DFT results

hybrid DFT (HSE06) run on SrTlO2Br in P2_1/m finished: unit cell volume = 249.8 Å³, number of formula units Z = 2
PET-MAD-S 1.6 (machine-learned potential) run on HfWCN in P4/mmm finished: unit cell volume = 44.05 Å³, number of atoms in the cell = 4
DFT (r2SCAN) run on La4Mn8GeSi3C4 in Pmm2 finished: unit cell volume = 328.0 Å³, number of atoms in the cell = 20
GAM run on LaInWO6 in P312 finished: unit cell volume = 132.8 Å³, number of atoms in the cell = 9
rigid-ion Morse (force field) run on SrCaMg4O6 in C2/m finished: unit cell volume = 287.1 Å³, number of formula units Z = 2
DFT (PBE) run on CuS in I4/mmm finished: unit cell volume (8 atoms) = 140.1 Å³
DFT (PBEsol) run on Ta2WRu in Fm-3m finished: unit cell volume (Z = 4) = 255.2 Å³
hybrid DFT (HSE06) run on FePd6Cu in P4/mmm (remark: doubtful) finished: unit cell volume = 115.1 Å³, number of formula units Z = 1
PET-OMat-S (machine-learned potential) run on trinickel tetrasulfide (Ni3S4) in Fd-3m finished: unit cell volume (Z = 8) = 838.1 Å³
PET-OMat-S (machine-learned potential) run on TiTaSi4 in F222 finished: unit cell volume (Z = 4) = 346.8 Å³
PET-MAD-S 1.6 (machine-learned potential) run on ordered PbS0.4Te0.6 in I4/mmm finished: unit cell volume = 638.1 Å³, number of atoms in the cell = 20, volume per atom = 31.91 Å³
DFT (r2SCAN) run on dizirconium silicide (Zr2Si) in I4/mcm finished: unit cell volume (12 atoms) = 232.4 Å³
DFT (r2SCAN) run on CsRb3Zn2Sn2 in Pm finished: unit cell volume = 326.2 Å³, number of atoms in the cell = 8, volume per atom = 40.78 Å³
HSE06+D3 run on corundum-type V2O3 in R-3c finished: unit cell volume (hexagonal axes) = 294.6 Å³, number of atoms in the cell = 30, volume per atom = 9.820 Å³
rev-vdW-DF2 run on NiGeTe2 in P4/nmm finished: unit cell volume = 195.9 Å³, number of atoms in the cell = 8
r2SCAN+rVV10 run on Cu2MnTe2 in P-4m2 finished: unit cell volume = 115.2 Å³, number of atoms in the cell = 5
DFT (PBEsol) run on Cd2SeTe in P3m1 finished: unit cell volume (4 atoms) = 123.5 Å³, volume per atom = 30.88 Å³
DFT (PBE) run on La2NiS4 in I4/mmm finished: unit cell volume = 324.9 Å³, number of atoms in the cell = 14
MACE-MPA-0 (machine-learned potential) run on AsTaTe4 in Cmmm finished: unit cell volume (Z = 2) = 364.6 Å³
rVV10 run on Bi2OS2 in P4/nmm finished: unit cell volume = 227.6 Å³, number of atoms in the cell = 10
DFT (r2SCAN) run on Hf2GeAs in P4/mmm finished: unit cell volume = 79.04 Å³, number of formula units Z = 1
DFT (PBEsol) run on tetragonal CsAgCl2 finished: unit cell volume = 240.0 Å³, number of formula units Z = 2
DFT (r2SCAN) run on Sr2RuAgZn6 in C2/m finished: unit cell volume = 440.8 Å³, number of atoms in the cell = 20
vdW-DF2 run on CoAu5 in Cmmm (remark: not the ground state) finished: unit cell volume (Z = 2) = 232.2 Å³